Ag$_4$BeIn$_4$Te$_{16}$Zn$_7$ in I$\bar{4}$ by HSEsol => volume of the unit cell 1910 Å³, number of atoms in the cell 64, volume per atom 29.84 Å³
K5H4Br in Immm by PBEsol+D3 => volume of the unit cell 502.7 Å³, number of formula units Z 2, volume per atom 25.14 Å³
orthorhombic PdS$_2$ by PBE => volume of the unit cell (Z = 4) 270.1 Å³
Fe$_6$Sc$_2$Zr in I4$_1$/amd by r2SCAN => volume of the unit cell 528.5 Å³, number of formula units Z 4, volume per atom 14.68 Å³
Cl$_8$Hg$_2$PdRb$_2$ in C2/m by mBEEF => volume of the unit cell (26 atoms) 795.9 Å³, volume per atom 30.61 Å³
Cs2AuBr in R-3m by SevenNet-0 (machine-learned potential) => volume of the unit cell (hexagonal axes) 617.2 Å³, number of formula units Z 3, volume per atom 51.43 Å³
GeInO$_2$ in R3m by r2SCAN => volume of the unit cell (hexagonal axes, 12 atoms) 185.5 Å³
CoPt2Ni4 in R3m by r2SCAN => volume of the unit cell (hexagonal axes, 21 atoms) 259.5 Å³, volume per atom 12.36 Å³
Nb6Cr5Ni in Immm by SevenNet-0 (machine-learned potential) => volume of the unit cell (24 atoms) 354.0 Å³, volume per atom 14.75 Å³
Co$_7$Rh in Imm2 by MACE-MPA-0 (machine-learned potential) => volume of the unit cell (Z = 2) 183.1 Å³
Na$_2$O$_7$Ti$_3$ in P2$_1$/m by rev-vdW-DF2 => volume of the unit cell 291.8 Å³, number of formula units Z 2, volume per atom 12.16 Å³
HgCd4STe4 in I-4 by r2SCAN => volume of the unit cell 661.6 Å³, number of formula units Z 2